{"compound": "trigonal HgCdSeTe", "space_group": "P3m1, No. 156", "method": "revM06", "calculated smallest direct gap [eV]": 1.574}
{"compound": "monoclinic InAlZnS₂Te₂", "space_group": "C2, No. 5", "method": "WC", "calculated smallest direct gap [eV]": 0.875}
{"compound": "rhombohedral Zn₃BeTe₄", "space_group": "R3m, No. 160", "method": "HSE06", "calculated smallest direct gap [eV]": 2.607}
{"compound": "Lu2InGaC2O2", "space_group": "P3m1", "method": "DD-r2SCANH", "calculated smallest direct gap [eV]": 2.183}
{"compound": "trigonal Zn₂CdSe₃", "space_group": "P3m1, No. 156", "method": "LDA", "calculated smallest direct gap [eV]": 0.537}
{"compound": "monoclinic PbSi₅", "space_group": "C2/m, No. 12", "system": "biaxially strained by +1.2% in the (001) plane", "method": "rSCAN", "calculated smallest direct gap [eV]": 0.257}
{"compound": "KCaP", "space_group": "P-62m", "method": "TASK", "calculated smallest direct gap [eV]": 1.804}
{"compound": "rhombohedral ordered AlP₀.₅Sb₀.₅", "space_group": "R3m, No. 160", "method": "revM06", "calculated smallest direct gap [eV]": 2.329}
{"compound": "orthorhombic TaCu₃S₂Te₂", "space_group": "Cmm2, No. 35", "system": "+1.5% axial strain in the [010] direction", "method": "HSE06", "calculated smallest direct gap [eV]": 2.552}
{"compound": "tetragonal ordered Mg₀.₅Cd₀.₅Se", "space_group": "P-4m2, No. 115", "method": "HSEsol", "calculated smallest direct gap [eV]": 2.327}
{"compound": "tetragonal CdPb₂STe₂", "space_group": "I4/mmm, No. 139", "method": "HSE06", "calculated smallest direct gap [eV]": 1.377}
{"compound": "AgCNS", "space_group": "R3m", "system": "+0.5% uniaxial strain along [1-100]", "method": "DSH", "calculated smallest direct gap [eV]": 5.285}
{"compound": "cubic IrPTe", "space_group": "P2₁3, No. 198", "method": "TPSS", "calculated smallest direct gap [eV]": 1.591}
{"compound": "tetragonal BiBaO₂Br", "space_group": "I4mm, No. 107", "system": "in the unit cell of BaBiO₂I", "method": "HSE06", "calculated smallest direct gap [eV]": 3.432}
{"compound": "C12H9NOS2", "space_group": "P21/c", "system": "at 2 GPa", "method": "DD-r2SCANH", "calculated smallest direct gap [eV]": 4.144}
{"compound": "rhombohedral TeSe₂", "space_group": "R-3m, No. 166", "system": "nanosheet, thickness of 5 layers", "method": "HISS", "calculated smallest direct gap [eV]": 0.940}